According to r2SCAN meta-GGA, AcFO (R3̄m, #166) has a shortest Ac–O bond length of 2.50 angstrom and a shortest Ac–F bond length of 2.67 angstrom.
According to r2SCAN meta-GGA, Lu16HfZr15O56 (Cm) has a total magnetic moment per atom of 0.00 μ_B/atom.
At the r2SCAN+U+rVV10 level, Cl₉Mn₂Rb₃ (C2/c, #15) shows a ΔE_hull of 28 meV per atom and a ρ of 3.10 g/cm³.
At the r2SCAN+U level, F₈Fe₃Na₂ (C2/m, #12) shows a total magnetic moment per atom of 0.92 μ_B/atom.
At the r2SCAN+rVV10 with HSE06 band edges level, O at a substitutional site in fibrous red P (most favourable growth environment for this defect, position 2i, (x, y, z) = (0.04, 0.1, 0.35)) shows a formation energy E_f of the defect with charge +1 for a Fermi level at the top of the valence band of 1.54 eV, a formation energy E_f of the defect with charge 0 for a Fermi level at the top of the valence band of 1.80 eV and a formation energy E_f of the defect with charge -1 for a Fermi level at the top of the valence band of 3.30 eV.
At the r2SCAN meta-GGA level, Heusler AlFe₂Ti shows an atomic volume of 12.1 Å³/atom.
According to HSE06 hybrid DFT, Hf3V2O8 (P2/c) has a total magnetic moment per atom of 0.00 μ_B/atom.
At the r2SCAN+rVV10 level, Sr2InBiP (P21/m) shows an enthalpy of formation of -0.88 eV per atom.
At the AM05 level, PtFeCo6 (Cmmm) (remark: doubtful: it includes the strain energy of another functional's geometry) shows an enthalpy of formation of 0.01 eV per atom.
According to r2SCAN+rVV10, C22H30FeO4 (P-1) has a mean net atomic charge of Fe from Bader analysis of 0.82 e, a mean net atomic charge of H from Bader analysis of 0.04 e, a mean net atomic charge of C from Bader analysis of 0.13 e and a mean net atomic charge of O from Bader analysis of -1.20 e.
At the HSE06 hybrid DFT level, Ca₂MoO₅ (C2, #5) (at a pressure of 9 GPa) shows a computed minimum direct energy gap of 4.698 eV.
According to r2SCAN meta-GGA, Ti4InGaC2 (P-6m2) (remark: metallic, and in good metals electrons carry most of the heat) has a B/G of 1.28, a longitudinal wave speed cL of 7.12 km/s, a transverse speed of sound of 4.40 km/s, a mean sound velocity vm of 4.86 km/s, a characteristic Debye temperature Θ of 596 K and a κph,min of 1.5 W/(m K).
At the r2SCAN meta-GGA level, CrNi₄Pt₇ (P1̄, #2) shows a η of the EFG at Cr of 0.96, an absolute value of eQV_zz/h at the chromium nucleus of 2.47 MHz and a highest Cr NQR frequency of 1.41 MHz.
According to PET-OMat-S (machine-learned potential), Fe2In (P-3m1) has an enthalpy of formation of 0.20 eV per atom.
According to r2SCAN meta-GGA, Sb₅SiTi₁₀ (I422, #97) (remark: the magnetic order is undecided) has a maximum local moment m_max of 0.06 μ_B, a spontaneous magnetization of 0.02 T, an absolute value of the spin polarization at EF of 4 % and a lowest energy among non-FM spin configurations, referenced to FM of 0.0 meV per magnetic atom.
According to r2SCAN meta-GGA, Bi₅Cu₄S₁₀(201̄) (C2/m, #12) (S termination above Bi) has a perpendicular relaxation of the outermost sulfur atoms away from the slab's central plane of 0.41 angstrom.
At the TM level, SSe₂Sn₂Te (P3m1, #156) shows an electronic DOS in a window of about ±0.2 eV centered on the Fermi energy of 0.177 states/eV per atom.
According to r2SCAN+rVV10, monolayer antimonene on NbC(100) has a work of adhesion W_adh for rigid separation of 0.677 J/m^2, an interfacial separation d_int of 2.97 angstrom, a WF of the contact of 3.69 eV and an E_vac(with sheet) − E_vac(without sheet) of 0.194 eV.
According to r2SCAN meta-GGA, GaSi₃Y₄ (Pmm2, #25) has a spontaneous magnetization of 0.006 T and a spin polarisation at the Fermi level of 4 %.
At the r2SCAN+rVV10 level, F-43m GaP(111)B on R3m InSe(0001) shows an ideal work of separation of 0.25 J/m^2, a minimum distance across the interface d_min of 3.65 angstrom and an interface dipole Δ of 0.17 eV.
According to r2SCAN+rVV10, RbMnAuS2 (Cmme) has a m*_DOS (electrons) of 0.62 m_e, an effective density of states at the conduction band edge at 300 K of 1.2e+19 per cm³, an energy distance to the next-lowest conduction band with the same spin orientation of 0.05 eV, an effective mass (holes) of 0.87 m_e, a density-of-states mass md* for holes of 2.3 m_e and a valence-band effective DOS at 300 K of 8.9e+19 per cm³.
At the r2SCAN meta-GGA level, the (001) surface of SnP2O7 (P-1) (ending in O over PO) shows a perpendicular relaxation of the outermost oxygen atoms away from the slab's central plane of -0.62 angstrom.
According to r2SCAN meta-GGA, the RuO₂/GaN(0001̄) interface has an energy per unit interface area of -1.18 J/m^2.
At the r2SCAN+rVV10 level, IMnSbSe₂ (C2/m, #12) shows a me* of 0.41 m_e.
According to r2SCAN + SOC, p-type carriers in Bi₂Ge₃O₉ (P6₃/m, #176) has a S at carrier concentration 1e+18 cm⁻³ and T = 900 K of 702 μV/K, a S at carrier concentration 1e+19 cm⁻³ and T = 900 K of 504 μV/K, a S at carrier concentration 1e+20 cm⁻³ and T = 900 K of 308 μV/K and a S at carrier concentration 1e+21 cm⁻³ and T = 900 K of 127 μV/K.
According to r2SCAN+U, Ni2VO3(PO4) (Cm) has a single-crystal elastic constant C44 of 86.1 GPa, a single-crystal elastic constant C55 of 64.5 GPa, a single-crystal elastic constant C66 of 48.1 GPa, a single-crystal elastic constant C15 of 7.1 GPa, a single-crystal elastic constant C25 of 18.1 GPa and a single-crystal elastic constant C35 of 5.3 GPa.
At the r2SCAN meta-GGA level, Pd9CuAg2 (P4/mmm) shows a shortest Pd–Cu bond length of 2.70 angstrom, a closest Pd–Pd contact distance of 2.70 angstrom and a shortest Pd–Ag bond length of 2.77 angstrom.
At the r2SCAN+rVV10 level, trigonal MgO₂H₂(0001)/trigonal SnS₂(0001) shows an ideal work of separation of 0.23 J/m^2, a minimum distance across the interface d_min of 2.38 angstrom and an interface dipole Δ of -0.59 eV.
At the r2SCAN+rVV10 with HSE06 band edges level, hexagonal Re(0001)/orthorhombic LaFeO₃(110) (remark: this method failed a lab check: a barrier's change between two metals on one substrate) shows an n-type Schottky barrier height of 1.59 eV and a p-type Schottky barrier height of 2.06 eV.
At the HSE06 hybrid DFT level, NaDyO2 (I41/amd) (remark: 4f levels left out) shows a computed lowest direct bandgap of 5.74 eV.
At the r2SCAN+rVV10 shifted to the HSE06 gap level, CdCl₂I₂Rb₂ (I4/mmm, #139) shows a refractive index perpendicular to the c axis at 589 nm of 1.84 and a real part of the refractive index for E ∥ c at 589 nm of 1.95.
At the r2SCAN+rVV10 level, Na2Pt(OH)6 (P-3) shows a phonon free energy at 50 K of 167 meV per atom, a phonon free energy at 100 K of 166 meV per atom, a phonon free energy at 200 K of 159 meV per atom, a phonon free energy at 298 K of 148 meV per atom, a phonon free energy at 600 K of 85 meV per atom and a phonon free energy at 1000 K of -43 meV per atom.